First-principles data

RuV2Ta3 (P4/mmm) by r²SCAN => Fermi-level DOS projected onto Ta 5d orbitals (per eV per Ta atom) 0.55, Fermi-level DOS projected onto V 3d orbitals (per eV per V atom) 1.28, Fermi-level DOS projected onto Ru 4d orbitals (per eV per Ru atom) 0.29
AlNi14V (P4/mmm) by r²SCAN => Fermi-level DOS projected onto V 3d orbitals (per eV per V atom) 0.80, Fermi-level DOS projected onto Ni 3d orbitals (per eV per Ni atom) 1.10, Fermi-level DOS projected onto Al 3p orbitals (per eV per Al atom) 0.19
IrCo3La2Si4 (P-4m2) by r²SCAN => Fermi-level DOS projected onto La 5d orbitals (per eV per La atom) 0.54, Fermi-level DOS projected onto La 4f orbitals (per eV per La atom) 0.070, Fermi-level DOS projected onto Co 3d orbitals (per eV per Co atom) 0.54, Fermi-level DOS projected onto Ir 5d orbitals (per eV per Ir atom) 0.22, Fermi-level DOS projected onto Si 3p orbitals (per eV per Si atom) 0.21
Rh5Zr2As (Pbam) by r²SCAN => Fermi-level DOS projected onto Zr 4d orbitals (per eV per Zr atom) 0.011, Fermi-level DOS projected onto Rh 4d orbitals (per eV per Rh atom) 0.065, Fermi-level DOS projected onto As 4s orbitals (per eV per As atom) 0.002, Fermi-level DOS projected onto As 4p orbitals (per eV per As atom) 0.016
CaFeRuAs2 (I-4m2) by r²SCAN => Fermi-level DOS projected onto Ca 3d orbitals (per eV per Ca atom) 0.10, Fermi-level DOS projected onto Fe 3d orbitals (per eV per Fe atom) 0.36, Fermi-level DOS projected onto Ru 4d orbitals (per eV per Ru atom) 0.54, Fermi-level DOS projected onto As 4s orbitals (per eV per As atom) 0.019, Fermi-level DOS projected onto As 4p orbitals (per eV per As atom) 0.12
Ru3Fe (Pmm2) by r²SCAN => Fermi-level DOS projected onto Fe 3d orbitals (per eV per Fe atom) 0.49, Fermi-level DOS projected onto Ru 4d orbitals (per eV per Ru atom) 0.79
Ga2Ni (Fm-3m) by r²SCAN => Fermi-level DOS projected onto Ni 3d orbitals (per eV per Ni atom) 0.40, Fermi-level DOS projected onto Ga 4s orbitals (per eV per Ga atom) 0.049, Fermi-level DOS projected onto Ga 4p orbitals (per eV per Ga atom) 0.31
In11Mg18 (Cm) by r²SCAN => Fermi-level DOS projected onto In 5s orbitals (per eV per In atom) 0.10, Fermi-level DOS projected onto In 5p orbitals (per eV per In atom) 0.34
Ba4Y2Cu5FeO14 (Cmmm) by r²SCAN+U => Fermi-level DOS projected onto Ba 5d orbitals (per eV per Ba atom) 0.013, Fermi-level DOS projected onto Y 4d orbitals (per eV per Y atom) 0.007, Fermi-level DOS projected onto Cu 3d orbitals (per eV per Cu atom) 0.14, Fermi-level DOS projected onto Fe 3d orbitals (per eV per Fe atom) 0.089, Fermi-level DOS projected onto O 2p orbitals (per eV per O atom) 0.24
Cu2RhSeS2 (C2/m) by r²SCAN => Fermi-level DOS projected onto Cu 3d orbitals (per eV per Cu atom) 0.46, Fermi-level DOS projected onto Rh 4d orbitals (per eV per Rh atom) 0.59, Fermi-level DOS projected onto Se 4p orbitals (per eV per Se atom) 0.34, Fermi-level DOS projected onto S 3p orbitals (per eV per S atom) 0.80
Pt2CaSr (P-6m2) by r²SCAN => Fermi-level DOS projected onto Sr 4d orbitals (per eV per Sr atom) 0.30, Fermi-level DOS projected onto Ca 3d orbitals (per eV per Ca atom) 0.19, Fermi-level DOS projected onto Pt 5d orbitals (per eV per Pt atom) 0.11
AlPt2TiSr (I-4m2) by r²SCAN => Fermi-level DOS projected onto Sr 4d orbitals (per eV per Sr atom) 0.79, Fermi-level DOS projected onto Ti 3d orbitals (per eV per Ti atom) 2.08, Fermi-level DOS projected onto Pt 5d orbitals (per eV per Pt atom) 0.32, Fermi-level DOS projected onto Al 3p orbitals (per eV per Al atom) 0.86
SnPd2Sr (R-3m) by r²SCAN => Fermi-level DOS projected onto Sr 4d orbitals (per eV per Sr atom) 0.32, Fermi-level DOS projected onto Pd 4d orbitals (per eV per Pd atom) 0.27, Fermi-level DOS projected onto Sn 5s orbitals (per eV per Sn atom) 0.036, Fermi-level DOS projected onto Sn 5p orbitals (per eV per Sn atom) 0.80
Ir3RhTi4 (I4/mmm) by r²SCAN => Fermi-level DOS projected onto Ti 3d orbitals (per eV per Ti atom) 1.32, Fermi-level DOS projected onto Rh 4d orbitals (per eV per Rh atom) 0.46, Fermi-level DOS projected onto Ir 5d orbitals (per eV per Ir atom) 0.39
Pt3Co2V3 (Pmmm) by r²SCAN => Fermi-level DOS projected onto V 3d orbitals (per eV per V atom) 1.05, Fermi-level DOS projected onto Co 3d orbitals (per eV per Co atom) 0.56, Fermi-level DOS projected onto Pt 5d orbitals (per eV per Pt atom) 0.29
PtMnTi2C (P4/mmm) by r²SCAN => Fermi-level DOS projected onto Ti 3d orbitals (per eV per Ti atom) 1.16, Fermi-level DOS projected onto Mn 3d orbitals (per eV per Mn atom) 0.59, Fermi-level DOS projected onto Pt 5d orbitals (per eV per Pt atom) 0.38, Fermi-level DOS projected onto C 2p orbitals (per eV per C atom) 0.069
Co15Fe2Y2 (R-3m) by r²SCAN => Fermi-level DOS projected onto Y 4d orbitals (per eV per Y atom) 0.38, Fermi-level DOS projected onto Fe 3d orbitals (per eV per Fe atom) 0.45, Fermi-level DOS projected onto Co 3d orbitals (per eV per Co atom) 0.61
Rh3Sb (Pm-3m) by r²SCAN => Fermi-level DOS projected onto Rh 4d orbitals (per eV per Rh atom) 0.43, Fermi-level DOS projected onto Sb 5s orbitals (per eV per Sb atom) 0.034, Fermi-level DOS projected onto Sb 5p orbitals (per eV per Sb atom) 0.013
Al4Cu2Pd (I4/mmm) by r²SCAN => Fermi-level DOS projected onto Pd 4d orbitals (per eV per Pd atom) 0.11, Fermi-level DOS projected onto Cu 3d orbitals (per eV per Cu atom) 0.054, Fermi-level DOS projected onto Al 3p orbitals (per eV per Al atom) 0.21
PdMnSr4O8 (Cmmm) by r²SCAN+U => Fermi-level DOS projected onto Sr 4d orbitals (per eV per Sr atom) 0.013, Fermi-level DOS projected onto Mn 3d orbitals (per eV per Mn atom) 0.023, Fermi-level DOS projected onto Pd 4d orbitals (per eV per Pd atom) 0.36, Fermi-level DOS projected onto O 2p orbitals (per eV per O atom) 0.15
SnAlPd6Ba2 (C2/m) by r²SCAN => Fermi-level DOS projected onto Ba 5d orbitals (per eV per Ba atom) 0.22, Fermi-level DOS projected onto Pd 4d orbitals (per eV per Pd atom) 0.17, Fermi-level DOS projected onto Al 3p orbitals (per eV per Al atom) 0.42, Fermi-level DOS projected onto Sn 5s orbitals (per eV per Sn atom) 0.038, Fermi-level DOS projected onto Sn 5p orbitals (per eV per Sn atom) 0.70
TlFr3As (Cmcm) by r²SCAN+rVV10 => Fermi-level DOS projected onto Tl 6s orbitals (per eV per Tl atom) 0.046, Fermi-level DOS projected onto Tl 6p orbitals (per eV per Tl atom) 1.05, Fermi-level DOS projected onto As 4s orbitals (per eV per As atom) 0.024, Fermi-level DOS projected onto As 4p orbitals (per eV per As atom) 0.65
La3BiNTe (P21/m) by r²SCAN+rVV10 => Fermi-level DOS projected onto La 5d orbitals (per eV per La atom) 0.70, Fermi-level DOS projected onto La 4f orbitals (per eV per La atom) 0.076, Fermi-level DOS projected onto Bi 6s orbitals (per eV per Bi atom) 0.004, Fermi-level DOS projected onto Bi 6p orbitals (per eV per Bi atom) 0.087, Fermi-level DOS projected onto N 2p orbitals (per eV per N atom) 0.072, Fermi-level DOS projected onto Te 5s orbitals (per eV per Te atom) 0.006
Cu3PdSc4 (P4/mmm) by r²SCAN => Fermi-level DOS projected onto Sc 3d orbitals (per eV per Sc atom) 0.80, Fermi-level DOS projected onto Pd 4d orbitals (per eV per Pd atom) 0.18, Fermi-level DOS projected onto Cu 3d orbitals (per eV per Cu atom) 0.12